According to r²SCAN+U+rVV10, Mn(CO₃)₂ (R3̄, no. 148) has a DOS effective mass md* of the conduction band of 16 mₑ, a Nc at 300 K of 1.7e+21 per cm³, an energy of the next same-spin conduction band above the lowest conduction band of 0.00 eV, an opposite-spin CB edge relative to the overall CB minimum of 0.74 eV, a hole mass of 3.1 mₑ and a hole density-of-states effective mass of 9.3 mₑ.

According to r2SCAN, YTi₂Ir₃ (P4/mmm, no. 123) has an interband imaginary permittivity ε″ at 3 eV of 22 and an interband imaginary permittivity ε″ at 5 eV of 13.

At the r²SCAN with spin–orbit coupling level, electrons in AgMg2InTe4 (I-42m) shows a Seebeck coefficient α for a doping density of 1e+18/cm³ at 600 K of -394 μV K⁻¹, a Seebeck coefficient α for a doping density of 1e+19/cm³ at 600 K of -220 μV K⁻¹, a Seebeck coefficient α for a doping density of 1e+20/cm³ at 600 K of -123 μV K⁻¹ and a Seebeck coefficient α for a doping density of 1e+21/cm³ at 600 K of -55 μV K⁻¹.

Measurements on BiPdTe (P213) find a density of 10 g/cm³ (michenerite, X-ray density, approximate). At the r²SCAN+rVV10 level, BiPdTe (P213) shows an elastic shear modulus of 31.5 GPa, an E of 84.2 GPa, a transverse contraction ratio of 0.34, a ρ_calc of 9.84 g/cc, a bulk modulus −V(∂P/∂V) of 85.4 GPa and a universal elastic anisotropy index of 0.14.

According to r2SCAN, ZrMn₃Pd₁₂ (P4/mmm, no. 123) has a number of electrons in occupied 4d states per Zr atom of 2.8, a DOS-weighted average of E − EF over occupied Zr 4d states of -3.13 eV, a number of electrons in occupied 3d states per Mn atom of 5.4, a DOS-weighted average of E − EF over occupied Mn 3d states of -2.91 eV, a number of electrons in occupied 4d states per Pd atom of 9.3 and a DOS-weighted average of E − EF over occupied Pd 4d states of -2.75 eV.

At the HSEsol level, ordered Mg₀.₇₅Zn₀.₂₅Te (I4̄2m, no. 121) shows a theoretical smallest direct gap of 2.91 eV, a theoretical electronic band gap Eg with SOC included of 2.62 eV, a ρ_calc of 4.23 g/cc and a signed distance to the hull of all other phases (positive above) of 12 meV per atom.

According to r2SCAN, Ti₃Ni₁₂Zn (P4/mmm, no. 123) has a nearest-neighbour Ti–Ni distance of 2.49 Å, a closest Ni–Ni contact distance of 2.50 Å and a nearest-neighbour Ni–Zn distance of 2.50 Å.

According to HSE06, NaBeAs (P6₃/mmc, no. 194) has an ε_inf of 7.07, a refr. index of 2.66, a Δn of 0.398, a R (below Eg) of 0.205 and an αel of 8.94 Å³ per formula unit.

According to HSEsol, ordered CuGaTe₁.₅S₀.₅ (C2, no. 5) has a static dielectric constant κ of 11.0.

At the HSE06+D3(BJ) level, an iodine substitutional on selenium (I_Se) (next to 1 Sn and 2 V) in VSnS₂Se₂ (Cm, no. 8) (site fraction 1/12) shows a net spin magnetization integrated over the cell of 7 μB and a maximum local spin moment of 1.684 μB.

According to PBEsol+D3, KLiZnO2 (P3m1) has an orientationally averaged effective hole mass (harmonic average) of 1.161 mₑ.

According to r²SCAN+rVV10, Ca₅O₄(OH)₂ (P3̄m1, no. 164) has a nearest-neighbour O–H distance of 0.96 Å and a nearest-neighbour Ca–O distance of 2.31 Å.

At the r²SCAN+U level, AgMnO₃ (Cmmm, no. 65) shows a m(Mn) of 2.69 μB.

According to r2SCAN, CaLa2PtO6 (P21/c) (no spin) has a volume of 13.8 A^3/atom.

According to SevenNet-l3i5 (machine-learned potential), Ge2Te2Se (Cmc21) (remark: doubtful: it relaxed to a cell whose proportions differ from the given one's by over 8%) has a formation energy of -0.12 eV per atom.

At the optB86b-vdW level, HfPtSn (F-43m) shows a formation energy of -0.96 eV per atom.